Calculations on Hg3NbOF5 (Cm) with vdW-DF3-opt2 yield a conventional cell volume (20 atoms) of 383.0 Å³ and a volume per atom of 19.15 Å³.
Calculations on KTlIn2Se4 (P4/mcc) with r²SCAN+rVV10 yield a conventional cell volume (Z = 2) of 445.9 Å³ and a volume per atom of 27.87 Å³.
With r2SCAN, we obtain for MoN4Ti3 (P6_3/mmc) a conventional cell volume (16 atoms) of 154.6 Å³.
Calculations on wurtzite aluminium antimonide (P6_3mc) with r2SCAN yield a conventional cell volume of 117.9 Å³ and a number of atoms in the cell of 4.